DFT results

Q: What does MACE-MPA-0 (machine-learned potential) give for Mn2CoAl (space group P4mm)?
A: The shear modulus (VRH average) is 91.67 GPa, the E_VRH is 221.8 GPa, the stiffness matrix element C11 is 203.0 GPa, the stiffness matrix element C12 is 83.56 GPa, the stiffness matrix element C13 is 97.51 GPa and the stiffness matrix element C33 is 183.8 GPa.

Q: What does DFT (r2SCAN) give for Ru4Zn3 (space group I4/mmm)?
A: The formation energy is 0.0 eV per atom.